Simulation summary

crystal & space group & functional & remark & result \\
\hline
MgLi₃S₈ & R3̄, no. 148 & DFT (r2SCAN) & - & cell volume (hexagonal axes) 673.2 Å³; number of formula units Z 3; volume per atom 18.70 Å³ \\
RuGdO₄ & Pc, no. 7 & DFT (r2SCAN) & - & unit-cell volume (Z = 2) 147.1 Å³ \\
InAuAs2 & P-1 & PET-MAD-S 1.6 (machine-learned potential) & doubtful: it relaxed to a cell whose proportions differ from the given one's by over 8% & unit cell volume (Z = 1) 90.38 Å³ \\
PdPtSi₂ & Pmn2₁, no. 31 & MACE-MPA-0 (machine-learned potential) & - & unit cell volume (Z = 2) 119.6 Å³; volume per atom 14.95 Å³ \\
CdIn30TcSe40S8 & P1 & r2SCAN+rVV10 & - & unit cell volume 2002 Å³; number of atoms in the cell 80 \\
RuNi2Cu & P4/mmm & MACE-MPA-0 (machine-learned potential) & - & unit cell volume (Z = 1) 48.15 Å³ \\
Ag₃Au & P6̄m2, no. 187 & hybrid DFT (HSE06) & - & unit-cell volume 70.63 Å³; number of formula units Z 1 \\
SrGeTeO₆ & P312, no. 149 & DFT-PBE & - & cell volume (9 atoms) 126.0 Å³ \\
GaAgPt₂ & P4/mmm, no. 123 & DFT (r2SCAN) & - & unit cell volume (4 atoms) 61.56 Å³ \\
AlCdCuS₃ & Cm, no. 8 & DFT (r2SCAN) & - & unit cell volume (Z = 2) 245.5 Å³; volume per atom 20.46 Å³ \\
GaPtMn & Ima2, no. 46 & DFT (r2SCAN) & - & unit-cell volume 551.2 Å³; number of atoms in the cell 36 \\
Nb₂AgSe₄ & P3m1, no. 156 & DFT (r2SCAN) & - & unit cell volume 153.4 Å³; number of formula units Z 1; volume per atom 21.91 Å³ \\
Cu2HfTe3 & P21/m & optPBE-vdW & - & unit cell volume 324.8 Å³; number of formula units Z 2; volume per atom 27.07 Å³ \\
NiRh4Pt5 & Pmmm & DFT (r2SCAN) & - & unit-cell volume (Z = 1) 142.9 Å³; volume per atom 14.29 Å³ \\
Pt₆MnTa & P4/mmm, no. 123 & DFT (r2SCAN) & - & conventional cell volume (Z = 1) 122.7 Å³ \\
ZrMnSe₃ & R3̄, no. 148 & r2SCAN+rVV10 & - & unit cell volume (hexagonal axes, Z = 6) 703.2 Å³ \\
WCoAs₂ & P6₃/mmc, no. 194 & DFT-PBEsol & - & unit-cell volume 116.6 Å³; number of formula units Z 2 \\
Y6NbSe12 & R-3 & MACE-MPA-0 (machine-learned potential) & - & cell volume (hexagonal axes, 57 atoms) 1544 Å³ \\
Ca2MnO3(PO4) & Cm & r2SCAN+U & - & conventional cell volume 299.6 Å³; number of formula units Z 2 \\
LiThCu4 & P63mc & DFT (r2SCAN) & - & cell volume 186.7 Å³; number of atoms in the cell 12; volume per atom 15.56 Å³ \\
Al₃PtW₂ & R3̄m, no. 166 & MACE-MPA-0 (machine-learned potential) & - & unit cell volume (hexagonal axes, Z = 3) 258.5 Å³ \\
CoNaKF₄ & Fmm2, no. 42 & DFT (r2SCAN) & doubtful: the cell isn't fully relaxed & cell volume V (28 atoms) 397.9 Å³; volume per atom 14.21 Å³ \\
V₃ScO₄Br₄ & Fmm2, no. 42 & r2SCAN+D3(BJ) & - & cell volume V 887.1 Å³; number of atoms in the cell 48 \\
In₃Y₁₂La & P4/mmm, no. 123 & DFT (r2SCAN) & - & volume of the conventional unit cell (16 atoms) 486.2 Å³ \\